Calculated properties

PuCu2Si2 [I4/mmm]; r2SCAN meta-GGA; energy above hull 0.0 meV/atom; cohesive energy 4.60 eV/atom; states at Fermi level 0.34 per eV per atom; unenhanced Sommerfeld coefficient 3.95 mJ/(mol K²); density 8.96 g/cm³; formation energy with spin-orbit coupling -0.518 eV/atom
Nb2CuSi2 [Immm]; r2SCAN meta-GGA; energy above hull 24 meV/atom; cohesive energy 5.77 eV/atom; states at Fermi level 0.42 per eV per atom; unenhanced Sommerfeld coefficient 4.95 mJ/(mol K²); density 7.00 g/cm³
Sc5Rh2 [Ibam]; r2SCAN meta-GGA; energy above hull 47 meV/atom; cohesive energy 5.02 eV/atom; states at Fermi level 1.07 per eV per atom; unenhanced Sommerfeld coefficient 17.71 mJ/(mol K²); density 5.07 g/cm³
NbV3Ru2 [Cmmm]; r2SCAN meta-GGA; energy above hull 58 meV/atom; cohesive energy 5.80 eV/atom; states at Fermi level 0.55 per eV per atom; unenhanced Sommerfeld coefficient 7.74 mJ/(mol K²); density 8.87 g/cm³
Sc4GaC2Sb [P-6m2]; r2SCAN meta-GGA; energy above hull 33 meV/atom; cohesive energy 5.35 eV/atom; states at Fermi level 0.21 per eV per atom; unenhanced Sommerfeld coefficient 4.00 mJ/(mol K²); density 4.66 g/cm³; formation energy with spin-orbit coupling -0.755 eV/atom
VCoRhGa [F-43m]; r2SCAN meta-GGA; energy above hull 12 meV/atom; cohesive energy 4.88 eV/atom; states at Fermi level 0.13 per eV per atom; unenhanced Sommerfeld coefficient 1.24 mJ/(mol K²); density 9.12 g/cm³
Y6Au2Se [P2_1/c]; r2SCAN meta-GGA; energy above hull 49 meV/atom; cohesive energy 4.66 eV/atom; states at Fermi level 0.76 per eV per atom; unenhanced Sommerfeld coefficient 16.20 mJ/(mol K²); density 6.63 g/cm³; formation energy with spin-orbit coupling -0.899 eV/atom
FeSn [C2/m]; r2SCAN meta-GGA; energy above hull 139 meV/atom; cohesive energy 3.82 eV/atom; states at Fermi level 0.48 per eV per atom; unenhanced Sommerfeld coefficient 2.28 mJ/(mol K²); density 8.12 g/cm³; formation energy with spin-orbit coupling 0.141 eV/atom
SmIr3B2 [P6/mmm]; r2SCAN meta-GGA (remark: 4f levels left out); energy above hull 20 meV/atom; states at Fermi level 0.29 per eV per atom; unenhanced Sommerfeld coefficient 4.08 mJ/(mol K²); density 15.29 g/cm³; formation energy with spin-orbit coupling -0.721 eV/atom
IrGaB [Cmcm]; r2SCAN meta-GGA; energy above hull 85 meV/atom; cohesive energy 5.66 eV/atom; states at Fermi level 0.28 per eV per atom; unenhanced Sommerfeld coefficient 2.01 mJ/(mol K²); density 12.01 g/cm³; formation energy with spin-orbit coupling -0.264 eV/atom
La3Co [Cmcm]; r2SCAN meta-GGA; energy above hull 78 meV/atom; cohesive energy 4.10 eV/atom; states at Fermi level 1.22 per eV per atom; unenhanced Sommerfeld coefficient 11.52 mJ/(mol K²); density 6.45 g/cm³
SrMg2Sn4 [C2/c]; r2SCAN meta-GGA; energy above hull 90 meV/atom; cohesive energy 2.89 eV/atom; states at Fermi level 0.39 per eV per atom; unenhanced Sommerfeld coefficient 6.51 mJ/(mol K²); density 5.28 g/cm³; formation energy with spin-orbit coupling -0.280 eV/atom
Hf3Ir2Zn [P4/mmm]; r2SCAN meta-GGA; energy above hull 84 meV/atom; cohesive energy 6.54 eV/atom; states at Fermi level 0.56 per eV per atom; unenhanced Sommerfeld coefficient 7.98 mJ/(mol K²); density 15.58 g/cm³; formation energy with spin-orbit coupling -0.736 eV/atom
Ca6Mg2P [Fm-3m]; r2SCAN meta-GGA; energy above hull 81 meV/atom; cohesive energy 2.48 eV/atom; states at Fermi level 0.77 per eV per atom; unenhanced Sommerfeld coefficient 16.38 mJ/(mol K²); density 1.66 g/cm³
Y2IrSi [Amm2]; r2SCAN meta-GGA; energy above hull 44 meV/atom; cohesive energy 5.94 eV/atom; states at Fermi level 0.57 per eV per atom; unenhanced Sommerfeld coefficient 5.32 mJ/(mol K²); density 7.52 g/cm³; formation energy with spin-orbit coupling -0.927 eV/atom
La2ZnSn [P2_1/m]; r2SCAN meta-GGA; energy above hull 53 meV/atom; cohesive energy 3.79 eV/atom; states at Fermi level 0.63 per eV per atom; unenhanced Sommerfeld coefficient 5.96 mJ/(mol K²); density 6.32 g/cm³; formation energy with spin-orbit coupling -0.649 eV/atom
Y2FeSi [Amm2]; r2SCAN meta-GGA; energy above hull 100 meV/atom; cohesive energy 4.82 eV/atom; states at Fermi level 0.17 per eV per atom; unenhanced Sommerfeld coefficient 1.64 mJ/(mol K²); density 4.87 g/cm³
TiV2Se4S2 [P3m1]; r2SCAN+rVV10; energy above hull 84 meV/atom; cohesive energy 4.54 eV/atom; states at Fermi level 0.14 per eV per atom; unenhanced Sommerfeld coefficient 3.06 mJ/(mol K²); density 4.71 g/cm³
Y6InSe3S2 [C2/m]; r2SCAN meta-GGA; energy above hull 48 meV/atom; cohesive energy 5.22 eV/atom; states at Fermi level 0.44 per eV per atom; unenhanced Sommerfeld coefficient 12.4 mJ/(mol K²); density 5.46 g/cm³
Pt2AuAl [P4/mmm]; r2SCAN meta-GGA; energy above hull 22 meV/atom; cohesive energy 5.25 eV/atom; states at Fermi level 0.24 per eV per atom; unenhanced Sommerfeld coefficient 2.24 mJ/(mol K²); density 16.66 g/cm³; formation energy with spin-orbit coupling -0.625 eV/atom
Sr2IrAuAl4 [Amm2]; r2SCAN meta-GGA; energy above hull 32 meV/atom; cohesive energy 4.22 eV/atom; states at Fermi level 0.44 per eV per atom; unenhanced Sommerfeld coefficient 8.32 mJ/(mol K²); density 6.16 g/cm³; formation energy with spin-orbit coupling -0.671 eV/atom
Y2NiIr3Ga4 [P-4m2]; r2SCAN meta-GGA; energy above hull 28 meV/atom; cohesive energy 5.31 eV/atom; states at Fermi level 0.44 per eV per atom; unenhanced Sommerfeld coefficient 10.3 mJ/(mol K²); density 10.39 g/cm³; formation energy with spin-orbit coupling -0.742 eV/atom
NaFe2I8 [C2/m]; r2SCAN+U+rVV10; energy above hull 125 meV/atom; states at Fermi level 0.32 per eV per atom; unenhanced Sommerfeld coefficient 8.4 mJ/(mol K²); density 4.41 g/cm³; formation energy with spin-orbit coupling -0.377 eV/atom
PdPtAl3 [P3m1]; r2SCAN meta-GGA; energy above hull 1 meV/atom; cohesive energy 5.06 eV/atom; states at Fermi level 0.17 per eV per atom; unenhanced Sommerfeld coefficient 2.05 mJ/(mol K²); density 7.98 g/cm³; formation energy with spin-orbit coupling -0.943 eV/atom
BaAgAuZn [R3m]; r2SCAN meta-GGA; energy above hull 48 meV/atom; cohesive energy 2.88 eV/atom; states at Fermi level 0.46 per eV per atom; unenhanced Sommerfeld coefficient 4.36 mJ/(mol K²); density 8.16 g/cm³; formation energy with spin-orbit coupling -0.431 eV/atom
Cu2V3W(PO4)6 [P1]; r2SCAN+U; energy above hull 31 meV/atom; states at Fermi level 0.29 per eV per atom; unenhanced Sommerfeld coefficient 24.8 mJ/(mol K²); density 3.81 g/cm³; states at Fermi level with spin-orbit coupling 0.29 per eV per atom
Mg8IrSn2 [Immm]; r2SCAN meta-GGA; energy above hull 52 meV/atom; cohesive energy 2.71 eV/atom; states at Fermi level 0.29 per eV per atom; unenhanced Sommerfeld coefficient 7.6 mJ/(mol K²); density 4.46 g/cm³; formation energy with spin-orbit coupling -0.220 eV/atom
Ti2TaMo [Immm]; r2SCAN meta-GGA; energy above hull 18 meV/atom; cohesive energy 5.82 eV/atom; states at Fermi level 1.10 per eV per atom; unenhanced Sommerfeld coefficient 10.40 mJ/(mol K²); density 9.23 g/cm³; formation energy with spin-orbit coupling -0.086 eV/atom
Ce3Pr5N8 [R-3m]; r2SCAN meta-GGA; energy above hull 4 meV/atom; states at Fermi level 0.53 per eV per atom; unenhanced Sommerfeld coefficient 20.0 mJ/(mol K²); density 7.51 g/cm³; net moment without the 4f moments of Pr 0.00 μB per formula unit
YMg7Ni5 [Imm2]; r2SCAN meta-GGA; energy above hull 78 meV/atom; cohesive energy 3.13 eV/atom; states at Fermi level 0.49 per eV per atom; unenhanced Sommerfeld coefficient 15.1 mJ/(mol K²); density 4.29 g/cm³
Hf6Co2Ir [Immm]; r2SCAN meta-GGA; energy above hull 55 meV/atom; cohesive energy 6.48 eV/atom; states at Fermi level 0.76 per eV per atom; unenhanced Sommerfeld coefficient 16.02 mJ/(mol K²); density 13.91 g/cm³; formation energy with spin-orbit coupling -0.411 eV/atom
Zr5CuGe3 [P6_3/mcm]; r2SCAN meta-GGA; energy above hull 49 meV/atom; cohesive energy 5.62 eV/atom; states at Fermi level 0.67 per eV per atom; unenhanced Sommerfeld coefficient 14.13 mJ/(mol K²); density 7.29 g/cm³